NdOF (space group Pnma, orthorhombic) / the Bethe-Salpeter equation (on r2SCAN's bands) / BSE binding energy of the lowest singlet exciton 0.717 eV / energy of the first bright exciton relative to the lowest singlet exciton 133 meV / energy difference ΔE between the first non-dark singlet state and the lowest singlet state 104 meV / total oscillator strength per unit volume of the lowest-energy bright exciton 1.50 per nm³ / lowest bright exciton oscillator strength for optimally polarised light 4.5 per nm³ / exciton singlet–triplet splitting 42.7 meV